Simulation summary

| crystal | symmetry | method | result |
|---|---|---|---|
| cubic Laves phase NaPt<sub>2</sub> | - | the RPA on formation and cohesion (on r²SCAN's orbitals) | RPA cohesive energy 4.39 eV/atom; formation energy from exact exchange plus RPA correlation (EXX+RPA) -0.332 eV/atom |
| Nb2PdCu | P4/mmm | r²SCAN | reflectance at 450 nm 49 %; reflectance at 550 nm 60 %; reflectance at 633 nm 69 %; reflectance at 650 nm 70 % |